Crystal; Space group; Method; Spin splitting between the valence band edges [eV]; Energy of the other spin channel's band edge above the conduction band minimum [eV]
ZnVP2O7; #2; r2SCAN+U; 3.15; 0.10
Cr5(PO4)4; #2; r2SCAN+U; 0.46; 0.01
Sr2Co3O8; P-1; r2SCAN+U; 0.14; 0.09